We ran LDA on Ti2MoGe6 (C222, orthorhombic) (biaxially strained by +0.5% in the (001) plane) and found that its volume is 15.0 Å3/atom.